Computed values

| crystal | theory | remark | result |
|---|---|---|---|
| 2L-NiC₂N₂S₂ | r²SCAN+rVV10 | this method failed a lab check: normal stiffness | out-of-plane interlayer stiffness 48.6 GPa/nm |
| 2L-ScTe₃ | r²SCAN+rVV10 | - | out-of-plane interlayer stiffness 55.9 GPa/nm; tangential interface stiffness (Kt) 13.4 GPa/nm; gap between the layers' outermost nuclei 3.739 Å |